Calculated properties

AgCuMnCl6 in P-31c was studied in r2SCAN+U, where its magnetic moment per atom equals 0.33 μB per atom.
K<sub>2</sub>ZnSi<sub>2</sub>O<sub>6</sub> in C222<sub>1</sub>, No. 20 was studied in r2SCAN+rVV10, where its magnetic moment per atom equals 0.00 μB per atom.
Within r2SCAN, AgTeO<sub>4</sub> in P2<sub>1</sub>/c, No. 14 is found to have a magnetic moment per atom of 0.00 μB per atom.
Gd<sub>3</sub>Ga<sub>5</sub>O<sub>12</sub> garnet was studied in r2SCAN (remark: in its own antiferromagnetic order), where its magnetic moment per atom equals 0.00 μB per atom.